DFT results

Q: What does RPBE give for Y2MgNi2 intermetallic (P4/mbm) (remark: relaxed again to a volume 8% larger than its try's)?
A: The RPBE-calculated nitrogen adsorption energy ΔE_N* is -1.11 eV.

Q: What does RPBE give for the (001) face of manganese silicide (Mn13Si2) (P-1) (remark: relaxed again to a volume 9% smaller than its try's)?
A: The RPBE-calculated nitrogen adsorption energy ΔE_N* is -1.01 eV.